Q: What does r2SCAN give for SrMgP2O7 (P21/c) (at 600 K)?
A: The single-grain lattice thermal conductivity κl (a axis, 100 nm grain) is 1.4 W m-1 K-1, the intragranular κ_lat along the b axis (grain size 100 nm) is 1.5 W m-1 K-1 and the grain-interior phonon thermal conductivity parallel to c at 100 nm grain size is 1.3 W m-1 K-1.

Q: What does r2SCAN give for monoclinic MgTi2O2(PO4)2 (P21/c) (at 600 K)?
A: The single-grain lattice thermal conductivity κl (a axis, 100 nm grain) is 2.9 W m-1 K-1, the intragranular κ_lat along the b axis (grain size 100 nm) is 2.7 W m-1 K-1 and the grain-interior phonon thermal conductivity parallel to c at 100 nm grain size is 2.8 W m-1 K-1.

Task: estimate the r2SCAN+U result for monoclinic NaFe(SeO4)2 (C2/m) (at 300 K).
Answer: single-grain lattice thermal conductivity κl (a axis, 100 nm grain) 1.5 W m-1 K-1, intragranular κ_lat along the b axis (grain size 100 nm) 2.6 W m-1 K-1 and grain-interior phonon thermal conductivity parallel to c at 100 nm grain size 1.1 W m-1 K-1

Task: estimate the r2SCAN result for orthorhombic Ti3O3N2 (Cmc21) (at 600 K).
Answer: single-grain lattice thermal conductivity κl (a axis, 100 nm grain) 3.9 W m-1 K-1, intragranular κ_lat along the b axis (grain size 100 nm) 3.1 W m-1 K-1 and grain-interior phonon thermal conductivity parallel to c at 100 nm grain size 3.4 W m-1 K-1

Q: What does r2SCAN give for trigonal BiAlTeO6 (P-31c) (at 300 K)?
A: The single-grain lattice thermal conductivity κl (a axis, 100 nm grain) is 5.2 W m-1 K-1, the intragranular κ_lat along the b axis (grain size 100 nm) is 5.2 W m-1 K-1 and the grain-interior phonon thermal conductivity parallel to c at 100 nm grain size is 3.5 W m-1 K-1.

Task: estimate the r2SCAN+U result for monoclinic SrMn4O8 (C2/m) (at 600 K).
Answer: single-grain lattice thermal conductivity κl (a axis, 100 nm grain) 3.8 W m-1 K-1, intragranular κ_lat along the b axis (grain size 100 nm) 8.3 W m-1 K-1 and grain-interior phonon thermal conductivity parallel to c at 100 nm grain size 2.6 W m-1 K-1

Q: What does r2SCAN give for rhombohedral PdPt4S8 (R-3m) (at 600 K) (remark: metallic, and in good metals electrons carry most of the heat; the lattice part leaves out scattering by electrons, so may be too high)?
A: The single-grain lattice thermal conductivity κl (a axis, 100 nm grain) is 1.6 W m-1 K-1, the intragranular κ_lat along the b axis (grain size 100 nm) is 1.6 W m-1 K-1 and the grain-interior phonon thermal conductivity parallel to c at 100 nm grain size is 0.33 W m-1 K-1.

Q: What does r2SCAN+rVV10 give for trigonal Lu2CAt2 (P-3m1) (at 300 K)?
A: The single-grain lattice thermal conductivity κl (a axis, 100 nm grain) is 3.4 W m-1 K-1, the intragranular κ_lat along the b axis (grain size 100 nm) is 3.4 W m-1 K-1 and the grain-interior phonon thermal conductivity parallel to c at 100 nm grain size is 0.33 W m-1 K-1.